Calculated properties

crystal & symmetry & method & result \\
\hline
Zr4TcZn3 & P4/mmm & DFT-r2SCAN & partial DOS of Zr 4d states at E$_F$ per eV and Zr atom 0.60; partial DOS of Tc 4d states at E$_F$ per eV and Tc atom 0.29; partial DOS of Zn 3d states at E$_F$ per eV and Zn atom 0.010 \\
Sc$_6$Ga$_2$CO & P4/mmm, tetragonal & DFT-r2SCAN & partial DOS of Sc 3d states at E$_F$ per eV and Sc atom 0.81; partial DOS of Ga 4s states at E$_F$ per eV and Ga atom 0.002; partial DOS of Ga 4p states at E$_F$ per eV and Ga atom 0.036; partial DOS of C 2p states at E$_F$ per eV and C atom 0.042; partial DOS of O 2p states at E$_F$ per eV and O atom 0.024 \\
Sc$_8$Ru$_2$Ag & Imm2, orthorhombic & DFT-r2SCAN & partial DOS of Sc 3d states at E$_F$ per eV and Sc atom 0.80; partial DOS of Ru 4d states at E$_F$ per eV and Ru atom 0.23; partial DOS of Ag 4d states at E$_F$ per eV and Ag atom 0.045 \\
FeNiSb$_6$ & C2/m, monoclinic & DFT-r2SCAN & partial DOS of Fe 3d states at E$_F$ per eV and Fe atom 0.007; partial DOS of Ni 3d states at E$_F$ per eV and Ni atom 0.005; partial DOS of Sb 5s states at E$_F$ per eV and Sb atom 0.00; partial DOS of Sb 5p states at E$_F$ per eV and Sb atom 0.002 \\
BaPtSi2 & Pmmn & DFT-r2SCAN & partial DOS of Ba 5d states at E$_F$ per eV and Ba atom 0.39; partial DOS of Pt 5d states at E$_F$ per eV and Pt atom 0.22; partial DOS of Si 3p states at E$_F$ per eV and Si atom 0.32 \\
Na3MnSb2Se6 & C2/m & DFT-r2SCAN & partial DOS of Mn 3d states at E$_F$ per eV and Mn atom 0.43; partial DOS of Sb 5s states at E$_F$ per eV and Sb atom 0.41; partial DOS of Sb 5p states at E$_F$ per eV and Sb atom 0.024; partial DOS of Se 4p states at E$_F$ per eV and Se atom 0.71 \\
Ti$_9$C$_4$O$_2$ & P-3c1, trigonal & DFT-r2SCAN & partial DOS of Ti 3d states at E$_F$ per eV and Ti atom 1.00; partial DOS of C 2p states at E$_F$ per eV and C atom 0.11; partial DOS of O 2p states at E$_F$ per eV and O atom 0.073 \\
HfV$_6$Ga$_6$ & Immm, orthorhombic & DFT-r2SCAN & partial DOS of Hf 5d states at E$_F$ per eV and Hf atom 0.53; partial DOS of V 3d states at E$_F$ per eV and V atom 0.80; partial DOS of Ga 4s states at E$_F$ per eV and Ga atom 0.021; partial DOS of Ga 4p states at E$_F$ per eV and Ga atom 0.23 \\
WNi$_8$Pt$_3$ & Pm, monoclinic & DFT-r2SCAN & partial DOS of W 5d states at E$_F$ per eV and W atom 0.78; partial DOS of Ni 3d states at E$_F$ per eV and Ni atom 0.94; partial DOS of Pt 5d states at E$_F$ per eV and Pt atom 0.44 \\
Ac$_2$AgO$_4$ & I4/mmm, tetragonal & DFT-r2SCAN & partial DOS of Ag 4d states at E$_F$ per eV and Ag atom 0.21; partial DOS of Ac 6d states at E$_F$ per eV and Ac atom 0.003; partial DOS of Ac 5f states at E$_F$ per eV and Ac atom 0.003; partial DOS of O 2p states at E$_F$ per eV and O atom 0.072 \\
MgHfNb$_2$N$_4$ & P2/m, monoclinic & DFT-r2SCAN & partial DOS of Hf 5d states at E$_F$ per eV and Hf atom 0.19; partial DOS of Nb 4d states at E$_F$ per eV and Nb atom 0.95; partial DOS of N 2p states at E$_F$ per eV and N atom 0.14 \\
Mg$_2$MnAl$_3$ & Cmcm, orthorhombic & DFT-r2SCAN & partial DOS of Mn 3d states at E$_F$ per eV and Mn atom 0.64; partial DOS of Al 3p states at E$_F$ per eV and Al atom 0.22 \\
TaAl$_2$ & Pnma, orthorhombic & DFT-r2SCAN & partial DOS of Ta 5d states at E$_F$ per eV and Ta atom 0.85; partial DOS of Al 3p states at E$_F$ per eV and Al atom 0.14 \\
SrCa$_2$Ni$_9$ & R-3m, rhombohedral & DFT-r2SCAN & partial DOS of Sr 4d states at E$_F$ per eV and Sr atom 0.18; partial DOS of Ca 3d states at E$_F$ per eV and Ca atom 0.15; partial DOS of Ni 3d states at E$_F$ per eV and Ni atom 0.74 \\
Sc$_{12}$Pd$_6$Bi & Im-3, cubic & DFT-r2SCAN & partial DOS of Sc 3d states at E$_F$ per eV and Sc atom 0.57; partial DOS of Pd 4d states at E$_F$ per eV and Pd atom 0.069; partial DOS of Bi 6s states at E$_F$ per eV and Bi atom 0.010; partial DOS of Bi 6p states at E$_F$ per eV and Bi atom 0.13 \\
La$_6$InGa & P4/mmm, tetragonal & DFT-r2SCAN & partial DOS of La 5d states at E$_F$ per eV and La atom 1.26; partial DOS of La 4f states at E$_F$ per eV and La atom 0.14; partial DOS of In 5s states at E$_F$ per eV and In atom 0.008; partial DOS of In 5p states at E$_F$ per eV and In atom 0.64; partial DOS of Ga 4s states at E$_F$ per eV and Ga atom 0.008; partial DOS of Ga 4p states at E$_F$ per eV and Ga atom 0.67 \\
Hf$_4$GaC$_3$ & P6$_3$/mmc, hexagonal & DFT-r2SCAN & partial DOS of Hf 5d states at E$_F$ per eV and Hf atom 0.22; partial DOS of Ga 4s states at E$_F$ per eV and Ga atom 0.020; partial DOS of Ga 4p states at E$_F$ per eV and Ga atom 0.15; partial DOS of C 2p states at E$_F$ per eV and C atom 0.031 \\
Ti$_2$VPdN & P4/mmm, tetragonal & DFT-r2SCAN & partial DOS of Ti 3d states at E$_F$ per eV and Ti atom 0.49; partial DOS of V 3d states at E$_F$ per eV and V atom 0.26; partial DOS of Pd 4d states at E$_F$ per eV and Pd atom 0.15; partial DOS of N 2p states at E$_F$ per eV and N atom 0.013 \\
CuZn2In & P21/m & DFT-r2SCAN & partial DOS of Cu 3d states at E$_F$ per eV and Cu atom 0.075; partial DOS of Zn 3d states at E$_F$ per eV and Zn atom 0.007; partial DOS of In 5s states at E$_F$ per eV and In atom 0.11; partial DOS of In 5p states at E$_F$ per eV and In atom 0.31 \\
HfOsAs & P-62m, hexagonal & DFT-r2SCAN & partial DOS of Hf 5d states at E$_F$ per eV and Hf atom 0.76; partial DOS of Os 5d states at E$_F$ per eV and Os atom 0.75; partial DOS of As 4s states at E$_F$ per eV and As atom 0.046; partial DOS of As 4p states at E$_F$ per eV and As atom 0.17 \\
Sc6AsS4 & Cmcm & DFT-r2SCAN & partial DOS of Sc 3d states at E$_F$ per eV and Sc atom 0.98; partial DOS of As 4s states at E$_F$ per eV and As atom 0.008; partial DOS of As 4p states at E$_F$ per eV and As atom 0.054; partial DOS of S 3p states at E$_F$ per eV and S atom 0.069 \\
RhNbO$_4$ & Cmmm, orthorhombic & DFT-r2SCAN & partial DOS of Rh 4d states at E$_F$ per eV and Rh atom 0.35; partial DOS of Nb 4d states at E$_F$ per eV and Nb atom 0.17; partial DOS of O 2p states at E$_F$ per eV and O atom 0.061 \\
BiInS$_2$ & P2, monoclinic & r²SCAN+rVV10 & partial DOS of Bi 6s states at E$_F$ per eV and Bi atom 0.016; partial DOS of Bi 6p states at E$_F$ per eV and Bi atom 0.40; partial DOS of In 5s states at E$_F$ per eV and In atom 0.009; partial DOS of In 5p states at E$_F$ per eV and In atom 0.008; partial DOS of S 3p states at E$_F$ per eV and S atom 0.032 \\
Ca$_{16}$Mg$_{12}$Zn & Cm, monoclinic & DFT-r2SCAN & partial DOS of Ca 3d states at E$_F$ per eV and Ca atom 0.80; partial DOS of Zn 3d states at E$_F$ per eV and Zn atom 0.004 \\